Computed values

compound	space group	theory	electron mean free path λ at room temperature (r2SCAN) [nm]
ScPdSn intermetallic	F-43m	phonons alone in r2SCAN, at 300 K	4.5